Computed values

compound	symmetry	system	theory	remark	result
Al3InS6	Cm	+3% biaxial strain in the (001) plane	DFT (r2SCAN)	-	cell volume per atom 26.8 Å3/atom
monoclinic La6Sb3As2P	C2/m	-	r2SCAN+rVV10	-	cell volume per atom 31.7 Å3/atom
Sr2PdH4	I4/mmm	on the lattice of Ca2PdH4	PET-MAD-S 1.6 (machine-learned potential)	-	Hill-averaged shear modulus G_H 32.65 GPa; isotropic Young's modulus in the Voigt–Reuss–Hill (VRH) scheme 85.50 GPa; stiffness matrix element C11 122.1 GPa; stiffness matrix element C12 55.03 GPa; stiffness matrix element C13 51.26 GPa; stiffness matrix element C33 114.4 GPa
cubic TaNiGa	F-43m	-	DFT-PBEsol	without LO-TO splitting	top zone-centre optical mode 275 cm⁻¹
triclinic C16H11OCl	P1	-	r2SCAN+rVV10	-	energy above hull (E_hull) 200 meV/atom; cohesive energy 5.34 eV atom⁻¹; calculated density 1.49 g/cm3
triclinic K2InTiCl6	P-1	-	r2SCAN+U+rVV10	-	site-resolved magnetic moment (Ti) 0.83 μ_B
rhombohedral Y3Rh8Bi	R3m	-	DFT (r2SCAN)	-	Rh–Rh nearest-neighbor distance 2.64 Å; Rh–Bi nearest-neighbor distance 3.05 Å; Y–Rh nearest-neighbor distance 3.05 Å
Sr2Ca3Pd4	P21/c	-	DFT (r2SCAN)	-	principal EFG component V_zz at the Sr site 1.87 ×10²¹ V/m²; η_Q(Sr) 0.89; Sr quadrupolar coupling constant C_Q (absolute value) 13.8 MHz; highest NQR transition frequency for Sr 2.15 MHz